DFT results

Formula; Symmetry; Theory; Result
C10H10N4OS; P-1, no. 2; r2SCAN+rVV10; "elastic constant (C24) 4.3 GPa; elastic constant (C25) -5.4 GPa; elastic constant (C26) -15.4 GPa; elastic constant (C34) 5.5 GPa; elastic constant (C35) 4.3 GPa; elastic constant (C36) 1.6 GPa"
Sc2Se3 (scandium(III) selenide); C2/m, no. 12; r²SCAN; elastic constant (C46) 4.6 GPa